At the r²SCAN level, tetragonal Ir2InGa2 in P4/mbm, no. 127 shows an Ir 5d electron count per atom (filled states) of 8.1, a mean energy of the filled iridium 5d states measured from the Fermi level of -3.09 eV, an In 5s electron count per atom (filled states) of 1.1, a mean energy of the filled indium 5s states measured from the Fermi level of -6.06 eV, an In 5p electron count per atom (filled states) of 1.8 and a mean energy of the filled indium 5p states measured from the Fermi level of -5.04 eV.